DFT results

With MACE-MPA-0 (machine-learned potential), we obtain for SrCdSn2O6 in R3 a modulus of rigidity (Hill average) of 44.71 GPa, a modulus of elasticity (Hill average) of 118.8 GPa, a max. Γ phonon freq. (computed cell) of 584.3 cm-1, a mixing energy relative to CdSnO₃ and SrSnO₃ in the R3̄ structure of -6.411 meV/atom, a ν_VRH of 0.328 and a longitudinal sound velocity vl (polycrystalline) of 5.324 km s⁻¹.
With MACE-MPA-0 (machine-learned potential), we obtain for LaYBiO2 in P4/mmm a modulus of rigidity (Hill average) of 18.30 GPa, a modulus of elasticity (Hill average) of 50.37 GPa, a single-crystal elastic constant C11 of 110.7 GPa, a single-crystal elastic constant C12 of 70.46 GPa, a single-crystal elastic constant C13 of 39.69 GPa and a single-crystal elastic constant C33 of 98.57 GPa.
Calculations on the potassium lithium platinum oxide K₂Li₂PtO₄ in C2/m with PBEsol yield a modulus of rigidity (Hill average) of 40.24 GPa, a modulus of elasticity (Hill average) of 102.9 GPa, a ν_VRH of 0.279, a longitudinal sound velocity vl (polycrystalline) of 4.919 km s⁻¹ and a transverse elastic wave velocity in the polycrystal of 2.723 km s⁻¹.
Calculations on TiMo3 in Fm-3m with EAM (force field) yield a modulus of rigidity (Hill average) of 100.7 GPa, a modulus of elasticity (Hill average) of 260.2 GPa, a single-crystal elastic constant C11 of 335.0 GPa, a single-crystal elastic constant C12 of 146.0 GPa, a single-crystal elastic constant C44 of 105.0 GPa and a ν_VRH of 0.292.
With SevenNet-0 (machine-learned potential), we obtain for the samarium iridium oxide Sm₆IrO₁₂ in R3̄ a modulus of rigidity (Hill average) of 50.82 GPa, a modulus of elasticity (Hill average) of 133.8 GPa, a single-crystal elastic constant C11 of 196.1 GPa, a single-crystal elastic constant C12 of 99.04 GPa, a single-crystal elastic constant C13 of 81.77 GPa and a single-crystal elastic constant C33 of 179.6 GPa.
Calculations on Rb2LiCoCl6 in P-3m1 with PBEsol yield a modulus of rigidity (Hill average) of 6.88 GPa, a modulus of elasticity (Hill average) of 17.63 GPa, a single-crystal elastic constant C11 of 31.60 GPa, a single-crystal elastic constant C12 of 9.35 GPa and a single-crystal elastic constant C13 of 1.58 GPa.
Calculations on Ba₃GeO in Pm3̄m with SevenNet-0 (machine-learned potential) yield a modulus of rigidity (Hill average) of 16.37 GPa, a modulus of elasticity (Hill average) of 42.80 GPa, a single-crystal elastic constant C11 of 60.06 GPa, a single-crystal elastic constant C12 of 25.46 GPa, a single-crystal elastic constant C44 of 15.78 GPa and a ν_VRH of 0.307.
Calculations on the barium yttrium cobalt phosphide BaYCo₄P₄ in P4/mmm (3 GPa) with MACE-MPA-0 (machine-learned potential) yield a modulus of rigidity (Hill average) of 55.46 GPa, a modulus of elasticity (Hill average) of 141.9 GPa, a single-crystal elastic constant C11 of 217.8 GPa, a single-crystal elastic constant C12 of 61.48 GPa, a single-crystal elastic constant C13 of 79.91 GPa and a single-crystal elastic constant C33 of 119.3 GPa.
With SevenNet-l3i5 (machine-learned potential), we obtain for the Nb-Pd-Al compound NbPdAl in I4mm a modulus of rigidity (Hill average) of 36.62 GPa, a modulus of elasticity (Hill average) of 102.5 GPa, a single-crystal elastic constant C11 of 184.8 GPa, a single-crystal elastic constant C12 of 157.7 GPa, a single-crystal elastic constant C13 of 155.8 GPa and a single-crystal elastic constant C33 of 222.3 GPa.
Calculations on Al₃In₃P₂Sb₄ in P3m1 with PET-MAD-S 1.6 (machine-learned potential) yield a modulus of rigidity (Hill average) of 25.44 GPa, a modulus of elasticity (Hill average) of 65.72 GPa, a single-crystal elastic constant C11 of 88.12 GPa, a single-crystal elastic constant C12 of 34.09 GPa, a single-crystal elastic constant C13 of 31.22 GPa and a single-crystal elastic constant C33 of 105.0 GPa.
Calculations on the strontium oxide SrO in P6₃/mmc (initialized in the wurtzite phase) with r²SCAN yield a modulus of rigidity (Hill average) of 25.85 GPa, a modulus of elasticity (Hill average) of 69.59 GPa, a total energy with respect to the NaCl-type structure of 86.77 meV/atom and a ν_VRH of 0.346. In experiments on SrO (Fm-3m), the shear modulus is 60.7 GPa (240 K, Hill average of single-crystal elastic constants), the Young's modulus is 146.9 GPa (240 K, Hill average of single-crystal elastic constants) and the Poisson's ratio is 0.212 (300 K, Hill average of single-crystal elastic constants).
With PET-MAD-S 1.6 (machine-learned potential), we obtain for the Ta-Nb-W-Al compound TaNbWAl in P4/mmm (superlattice with 2/2 periodicity) a modulus of rigidity (Hill average) of 73.76 GPa, a modulus of elasticity (Hill average) of 193.0 GPa, a single-crystal elastic constant C11 of 249.0 GPa, a single-crystal elastic constant C12 of 128.5 GPa, a single-crystal elastic constant C13 of 127.5 GPa and a single-crystal elastic constant C33 of 243.9 GPa.
With PET-OMAD-S (machine-learned potential), we obtain for the Ag-Cu-Ir compound Ag₂Cu₄Ir in Imm2 a modulus of rigidity (Hill average) of 45.02 GPa, a modulus of elasticity (Hill average) of 123.4 GPa, a ν_VRH of 0.371, a longitudinal sound velocity vl (polycrystalline) of 4.312 km s⁻¹, a transverse elastic wave velocity in the polycrystal of 1.955 km s⁻¹ and a Debye temperature from elastic wave velocities of 276.7 K.
Calculations on the V-Cu compound VCu₃ in Pm3̄m with HSE06 (remark: doubtful) yield a modulus of rigidity (Hill average) of 45.48 GPa, a modulus of elasticity (Hill average) of 120.3 GPa, a single-crystal elastic constant C11 of 152.1 GPa, a single-crystal elastic constant C12 of 93.50 GPa, a single-crystal elastic constant C44 of 61.07 GPa and a ν_VRH of 0.323.
With PET-OMAD-S (machine-learned potential), we obtain for the calcium lead telluride Ca₂PbTe₃ in P3̄m1 a modulus of rigidity (Hill average) of 22.48 GPa, a modulus of elasticity (Hill average) of 55.98 GPa, a single-crystal elastic constant C11 of 64.39 GPa, a single-crystal elastic constant C12 of 17.85 GPa, a single-crystal elastic constant C13 of 27.03 GPa and a single-crystal elastic constant C33 of 56.45 GPa.
With PET-MAD-S 1.6 (machine-learned potential), we obtain for Zr₂Si₂TeSe in P4mm a modulus of rigidity (Hill average) of 41.30 GPa, a modulus of elasticity (Hill average) of 96.08 GPa, a single-crystal elastic constant C11 of 175.2 GPa, a single-crystal elastic constant C12 of 49.40 GPa, a single-crystal elastic constant C13 of 28.15 GPa and a single-crystal elastic constant C33 of 29.43 GPa.